| compound | symmetry | case | theory | result |
|---|---|---|---|---|
| beta-ZrSi | Cmcm | Mn-for-Zr substitution (Mn_Zr), 1 in 12 | HSE06 hybrid DFT | density of states within about 0.4 eV of the Fermi level 0.271 states/eV per atom; spin polarisation near the Fermi level 3.38 %; net spin moment of the cell 3.643 μB; largest spin moment on one atom 4.173 μB |
| Cu10 Pt1 Rh1 | C2/m | - | optB88-vdW | density of states within about 0.4 eV of the Fermi level 0.419 states/eV per atom |
| Al1 Sn3 Y12 | P4/mmm | on the lattice of La12AlSn3 | r2SCAN meta-GGA | density of states within about 0.4 eV of the Fermi level 1.451 states/eV per atom |
| In5AlN4P2 | P3m1 | +2% uniaxial strain along [11-20] | HSE06 hybrid DFT | density of states within about 0.4 eV of the Fermi level 0.054 states/eV per atom |